Task: estimate the HSE06+SOC result for electrons as charge carriers in NZP-type CaTi4(PO4)6 (remark: The electrons are so heavy that they may hop rather than move in bands, which the calculation assumes).
Answer: Seebeck coefficient at 300 K (doping 1e+18 per cm³) -796 μV/K, Seebeck coefficient at 300 K (doping 1e+19 per cm³) -597 μV/K, Seebeck coefficient at 300 K (doping 1e+20 per cm³) -399 μV/K and Seebeck coefficient at 300 K (doping 1e+21 per cm³) -197 μV/K

Task: estimate the DFT-r2SCAN result for Ca2Ni3Rh [R-3m, #166].
Answer: log moment slope with log volume 10.3 and hydrostatic bulk modulus 110 GPa

Task: estimate the r²SCAN+SOC result for the (110) surface of MgPd5Ag4 [P4/mmm, #123] (6.7 Å slab) (remark: doubtful: the cells may differ in a second way, such as a distortion that only some of them made, so their differences needn't come from the stated change).
Answer: work function 4.70 eV

Q: What does PET-OMat-S (machine-learned potential) give for FeAu5 [Cmmm, #65]?
A: The lowest optical phonon at the zone centre (negative if imaginary) is 57.70 cm⁻¹.

Q: What does DFT-r2SCAN give for Na5Hf2F13 [C2/m]?
A: The mean on site force constant (Na) is 52 N/m, the mean on site force constant (Hf) is 520 N/m and the mean on site force constant (F) is 121 N/m.

Task: estimate the DFT-r2SCAN result for the (01-11) surface of TiCrAs2 [P-3m1, #164].
Answer: surface energy 1.25 J/m2

Task: estimate the DFT-HSE06 result for the (110) surface of Sr4FeSbO8 [Cmmm, #65] (a half-occupied layer of Fe termination above Sr, from the bulk band edges).
Answer: surface electron affinity 0.76 eV

Task: estimate the DFT-HSE06 result for Ba2PtGa [R3m].
Answer: density of states within about 0.2 eV of the Fermi level 0.926 states/eV per atom

Task: estimate the DFT-HSE06 result for MgAl2O4 [R3m].
Answer: magnetic moment 0.00 μB/atom

Q: What does DFT-r2SCAN give for Ag3Ga [Imm2, #44]?
A: The plasma frequency is 7.43 eV, the rms Fermi velocity is 11.7 ×10⁵ m/s, the resistivity times mean free path is 10.9 ×10⁻¹⁶ Ω m², the lowest plasma frequency is 7.20 eV, the highest plasma frequency is 7.83 eV and the resistivity times mean free path along best axis is 9.41 ×10⁻¹⁶ Ω m².

Q: What does r²SCAN+rVV10 give for Ba2SrCaSe4 [P2/m, #10] (temperature: 300 K)?
A: The frequency below which heat is carried in 100 nm grains (50%) is 60 cm-1 and the frequency below which heat is carried in 100 nm grains (90%) is 110 cm-1.

Task: estimate the r²SCAN+U result for a neutral Fe vacancy in NaFe3(SO4)2(OH)6 [C2, #5] (Wyckoff position 4c at (0.25, 0.73, 1.0), Fe-rich limit).
Answer: formation energy 8.02 eV

Task: estimate the r²SCAN+SOC result for BaAg2ZrS4 [I222, #23].
Answer: undoped Seebeck coefficient (a, 600 K) 83 μV/K, undoped Seebeck coefficient (a, 900 K) 171 μV/K, undoped Seebeck coefficient (b, 600 K) 505 μV/K, undoped Seebeck coefficient (b, 900 K) 428 μV/K, undoped Seebeck coefficient (c, 600 K) 442 μV/K and undoped Seebeck coefficient (c, 900 K) 327 μV/K

Q: What does DFT-r2SCAN give for Sr3Ca2(PO4)3F [P1, #1]?
A: The shear modulus is 45.0 GPa, the Young's modulus is 115 GPa, the Poisson ratio is 0.27, the density is 3.80 g/cm³, the hydrostatic bulk modulus is 83.9 GPa and the universal anisotropy index is 0.06.

Q: What does the study of a defect in DD-RSH-CAM (with r²SCAN's lattice and size correction) give for B on Ge's site in Be2GaGe2N5 [Cmc21]?
A: The defect's donor level by DD-RSH-CAM, below the conduction-band bottom is 4.07 eV, the defect's acceptor level by DD-RSH-CAM, above the valence-band top is 0.67 eV and the defect's deepest level by DD-RSH-CAM, from the nearer band edge is 0.67 eV.

Task: estimate the r²SCAN+rVV10 result for a small electron polaron in RbCdCl3 [Pnma, #62].
Answer: trapping energy 0.42 eV, level below conduction band 1.85 eV, distortion energy 1.43 eV and hopping barrier 0.42 eV

Task: estimate the r²SCAN+U result for CrV6Sb3O24 [R3, #146].
Answer: magnetisation 0.066 T

Q: What does DFT-r2SCAN give for Ca3Ga2Ge2 [Immm, #71]?
A: The states at the Fermi level per eV per atom of its element (Ca 3d) is 0.27, the states at the Fermi level per eV per atom of its element (Ga 4s) is 0.041, the states at the Fermi level per eV per atom of its element (Ga 4p) is 0.20, the states at the Fermi level per eV per atom of its element (Ge 4s) is 0.002 and the states at the Fermi level per eV per atom of its element (Ge 4p) is 0.15.

Q: What does r²SCAN+rVV10 with HSE06 band edges give for PtSb(10-10) on top of copper(I) sulfide (100) (remark: this method failed a lab check: a barrier's change between two metals on one substrate)?
A: The electron barrier is 0.612 eV and the hole barrier is 0.705 eV.

Q: What does DFT-r2SCAN give for KMnTc2O8 [P-3m1]?
A: The interband ε2 (0.5 eV) is 6.1, the interband ε2 (0.75 eV) is 0.03, the interband ε2 (1 eV) is 0.00, the interband ε2 (1.25 eV) is 0.00, the interband ε2 (1.5 eV) is 0.12 and the interband ε2 (2 eV) is 2.6.

Task: estimate the r²SCAN+rVV10 result for Cs2KYAs2 [Ibam, #72].
Answer: shear modulus 8.5 GPa, Young's modulus 22.1 GPa, Poisson ratio 0.31, density 3.94 g/cm³, hydrostatic bulk modulus 18.9 GPa and universal anisotropy index 1.5

Q: What does r²SCAN+rVV10 give for FeCo(110) grown on SiC2N4(110)?
A: The shortest distance across is 2.02 Å and the interface dipole is 0.51 eV.

Q: What does r²SCAN+rVV10 give for C0.38Si0.37H0.25 glass (ρ = 1.793 g/cm³) (remark: a learned potential made the glass)?
A: The Young's modulus is 95.920 GPa, the mean bond length is 1.899 Å, the formation energy is 0.101 eV/atom and the pressure is -2.226 GPa.

Q: What does DFT-HSE06 give for NbCu [Pmmn, #59]?
A: The density of states within about 0.2 eV of the Fermi level is 0.425 states/eV per atom and the mean Fermi velocity is 4.718 10⁵ m/s.

Task: estimate the DFT-r2SCAN result for Cu2GaAlSe4 [I-42m, #121] (temperature: 600 K).
Answer: median free path (heat carriers) 74 nm, median speed (heat carriers) 2.4 km/s and median lifetime (heat carriers) 25 ps

Q: What does DFT-r2SCAN give for Ta8NbW2 [C2/m]?
A: The mean Bader charge (Ta) is 0.20 e, the mean Bader charge (Nb) is 0.17 e and the mean Bader charge (W) is -0.90 e.

Q: What does DFT-r2SCAN give for CsLi6IrO6 [R-3m, #166]?
A: The energy above hull is 30 meV/atom, the cohesive energy is 4.17 eV/atom, the density is 5.31 g/cm³ and the formation energy with spin-orbit coupling is -1.727 eV/atom.

Q: What does DFT-r2SCAN give for the (110) surface of Heusler Ru2MnSn (Ru2MnSn termination above Ru2MnSn)?
A: The work function is 4.47 eV.

Task: estimate the DFT-r2SCAN result for ZnGaAlO4 [Imma].
Answer: bulk modulus 204 GPa

Task: estimate the r²SCAN+rVV10 result for Ti(0001) on CoSi(001) (FeSi structure) (remark: this method failed its lab check).
Answer: work of separation 4.50 J/m², work of adhesion (at most twice the metal's surface energy) 4.50 J/m² and contact angle 29 degrees

Task: estimate the vdW-DF3-opt2 result for Ta2Si [I4/mcm, #140] (ε_biax = +3% in the (001) plane).
Answer: lowest optical phonon at the zone centre (negative if imaginary) 102.7 cm⁻¹

Q: What does DFT-r2SCAN give for Zr2FeNiSb2 [R3m, #160]?
A: The electrons per atom (filled shells, Zr 4d) is 3.2, the band centre from the valence band top (filled shells, Zr 4d) is -2.15 eV, the electrons per atom (filled shells, Fe 3d) is 7.1, the band centre from the valence band top (filled shells, Fe 3d) is -0.95 eV, the electrons per atom (filled shells, Ni 3d) is 8.9 and the band centre from the valence band top (filled shells, Ni 3d) is -2.26 eV.